Within r2SCAN, HfAgZn2 (space group Fm-3m) is found to have a unit cell volume (Z = 4) of 261.2 Å³.

Within PET-MAD-S 1.6+D3(BJ) (machine-learned potential), trigonal CuI (space group P3m1, no. 156) is found to have a unit cell volume of 311.2 Å³, a number of formula units Z of 6 and a volume per atom of 25.93 Å³.

Within MACE-MPA-0 (machine-learned potential), Al2ZrO5 (space group Cmcm) is found to have a unit cell volume (32 atoms) of 369.8 Å³.

Within SOGGA11, monoclinic Al3InNP2As (space group Pm, no. 6) is found to have a unit cell volume (8 atoms) of 152.2 Å³.

monoclinic CdPb3Sn2S6 (space group Pm, no. 6) was studied in PBEsol, where its unit cell volume (12 atoms) equals 290.0 Å³.

Within PBEsol, tetragonal Zn2SeS (space group P-4m2, no. 115) is found to have a unit cell volume of 83.14 Å³, a number of formula units Z of 1 and a volume per atom of 20.79 Å³.

rhombohedral Sc2SiTe (space group R-3m, no. 166) was studied in r2SCAN, where its unit cell volume (hexagonal axes) equals 277.9 Å³, its number of formula units Z equals 3 and its volume per atom equals 23.16 Å³.

Within LDA, rhombohedral C3H12AlN (space group R3m, no. 160) is found to have a unit cell volume (hexagonal axes, 51 atoms) of 428.7 Å³.